Computed values

Y3Co in C2/m | r2SCAN | conventional cell volume 865.3 Å³ | number of atoms in the cell 32
LaBiO2I2 in P4mm | HSE06+D3(BJ) | conventional cell volume (6 atoms) 143.7 Å³